Computed values

formula	space group	theory	remark	result
WIn8SSe6	P3m1	rVV10	-	unit cell volume 470.1 Å³; number of atoms in the cell 16
Tl2KRbS2	Pm	r²SCAN	-	cell volume 199.6 Å³; number of formula units Z 1
Cu2Ta3ZrHf2	I4mm	r2SCAN+SOC	-	conventional cell volume 289.9 Å³; number of atoms in the cell 16
RbTaP2O8	C2/m	r²SCAN	-	unit cell volume 378.7 Å³; number of formula units Z 2
Pd5ScAs	P4/mmm	r²SCAN	-	unit cell volume (Z = 1) 112.1 Å³; volume per atom 16.02 Å³
Pb2Li2O3	P21/c	r2SCAN+rVV10	-	unit-cell volume 236.7 Å³; number of formula units Z 2
Au2NbTi3C2	P3m1	r²SCAN	-	volume of the conventional unit cell (8 atoms) 113.0 Å³
Au8Co	I4/mmm	PET-OMat-S (machine-learned potential)	not the ground state	cell volume (18 atoms) 312.1 Å³
Ga3PSb2	P3m1	PET-OMAD-S (machine-learned potential)	-	unit cell volume 153.3 Å³; number of formula units Z 1
KBiSn2O6	P4/mmm	GGA-PBEsol	-	unit cell volume (Z = 1) 133.3 Å³
ZnGeN2	R3m	PET-OMAD-S (machine-learned potential)	-	cell volume (hexagonal axes) 138.0 Å³; number of formula units Z 3
NaInWF6	P-31c	r2SCAN+U	-	volume of the unit cell 328.3 Å³; number of formula units Z 2; volume per atom 18.24 Å³
CuGaSn	F-43m	rSCAN	-	unit cell volume (Z = 4) 227.3 Å³
Ge3C	P-3m1	PET-OMat-S (machine-learned potential)	-	cell volume 143.9 Å³; number of formula units Z 2
Lu2MgTiO6	P21/c	r²SCAN	-	volume of the conventional unit cell 218.8 Å³; number of formula units Z 2
Cs2NaMoBr6	Fm-3m	r2SCAN+rVV10	-	volume of the conventional unit cell (40 atoms) 1296 Å³
Sn2Ti5N4	P-6m2	r²SCAN	-	cell volume V 138.3 Å³; number of formula units Z 1
W2Mn3CoGa2	I4mm	MACE-MPA-0 (machine-learned potential)	-	volume of the unit cell 206.9 Å³; number of atoms in the cell 16
Si3As4	Fd-3m	GGA-PBEsol	-	unit-cell volume (56 atoms) 1100 Å³
Nb5Pt3	Cmmm	BEEF-vdW	-	unit cell volume (16 atoms) 274.0 Å³; volume per atom 17.13 Å³
Ga6P3SbAs2	Pm	r²SCAN	-	unit cell volume (12 atoms) 268.5 Å³
Mg2SrP2	I4/mmm	PET-OMat-S (machine-learned potential)	-	unit-cell volume 228.1 Å³; number of atoms in the cell 10
Ni4Hf8As3P	Cm	GGA-PBEsol	-	volume of the conventional unit cell 527.4 Å³; number of formula units Z 2
C7H8BNO2	P212121	r2SCAN+rVV10	-	volume of the unit cell 672.6 Å³; number of formula units Z 4
SnZn2Se4	I-42m	PET-OMat-S (machine-learned potential)	-	unit-cell volume (14 atoms) 375.5 Å³
InV2	I4/mmm	LDA	-	cell volume V (6 atoms) 91.37 Å³
Pd2Ni4TaCa	P-4m2	N12	-	cell volume (Z = 1) 110.9 Å³
Cu2PtPdO4	P2/m	GGA-PBEsol	-	unit-cell volume (8 atoms) 87.36 Å³
CSi2	Imm2	GGA-PBE	-	unit cell volume 157.6 Å³; number of formula units Z 4; volume per atom 13.13 Å³
Sn3S4Se2	C2/m	r2SCAN+D3(BJ)	-	unit cell volume 436.3 Å³; number of formula units Z 2
Li2O	Pnma	LDA	-	unit cell volume (Z = 4) 89.59 Å³
Ta2SrBaO6	P4/mmm	GGA-PBE	-	unit cell volume 135.9 Å³; number of formula units Z 1